DFT results

formula  space group  method  result
ZnPd<sub>3</sub>Zr<sub>8</sub>  P4/mmm  r²SCAN  unit cell volume 240.8 Å³; number of atoms in the cell 12
Cd<sub>3</sub>ZnPt<sub>4</sub>La<sub>3</sub>  Cm  r²SCAN  unit cell volume 494.6 Å³; number of atoms in the cell 22
SnInNi<sub>2</sub>O<sub>6</sub>  R3  r2SCAN+U  unit cell volume (hexagonal axes, 30 atoms) 327.3 Å³; volume per atom 10.91 Å³
Ni<sub>4</sub>La<sub>2</sub>P<sub>3</sub>  I-4m2  HISS+SOC  unit cell volume 289.8 Å³; number of formula units Z 2; volume per atom 16.10 Å³
Bi<sub>2</sub>Se<sub>2</sub>ICl  Cm  r2SCAN+D3(BJ)-ATM  unit cell volume 799.7 Å³; number of formula units Z 4
PtMo<sub>5</sub>Nb<sub>6</sub>  Immm  r²SCAN  unit cell volume (Z = 2) 399.7 Å³
PtSi<sub>2</sub>As<sub>2</sub>  P2<sub>1</sub>/c  r2SCAN+rVV10  unit cell volume 181.9 Å³; number of formula units Z 2
RuPrBa<sub>2</sub>O<sub>6</sub>  C2/m  r2SCAN+rVV10  unit cell volume 308.0 Å³; number of atoms in the cell 20; volume per atom 15.40 Å³
MoLiCl<sub>4</sub>  P2/c  r2SCAN+rVV10  unit cell volume 251.8 Å³; number of atoms in the cell 12; volume per atom 20.98 Å³
Sc5TaIr6  Immm  r²SCAN  unit cell volume (24 atoms) 398.4 Å³
K2NiF4-type strontium orthostannate  I4/mmm  PBEsol  unit cell volume 206.3 Å³; number of atoms in the cell 14; volume per atom 14.74 Å³
Ta<sub>2</sub>LaSrO<sub>3</sub>N<sub>3</sub>  P1  r²SCAN  unit cell volume (Z = 2) 264.6 Å³
NiCo4Pd  P3m1  PBEsol  unit cell volume (Z = 1) 67.21 Å³
Al<sub>4</sub>ZnNi  I422  MACE-MPA-0 (machine-learned potential)  unit cell volume (Z = 2) 180.0 Å³; volume per atom 15.00 Å³
NbRbS<sub>5</sub>  P2<sub>1</sub>/c  r2SCANh  unit cell volume 1412 Å³; number of atoms in the cell 56; volume per atom 25.21 Å³
ordered Sn<sub>0.375</sub>Si<sub>0.625</sub>  I-42m  PBEsol  unit cell volume (16 atoms) 313.3 Å³